DFT results

We ran r²SCAN on Y2PtZn (Amm2) and found that its elastic modulus c11 is 122 GPa, its elastic modulus c12 is 67.6 GPa, its elastic modulus c13 is 71.8 GPa, its elastic modulus c22 is 104 GPa, its elastic modulus c23 is 68.5 GPa and its elastic modulus c33 is 120 GPa. We ran r²SCAN on monoclinic MnRh4Zn5 (C2/m) and found that its elastic modulus c44 is 43.4 GPa, its elastic modulus c55 is 82.8 GPa, its elastic modulus c66 is 93.7 GPa, its elastic modulus c15 is 44.8 GPa, its elastic modulus c25 is -17.4 GPa and its elastic modulus c35 is -24.1 GPa.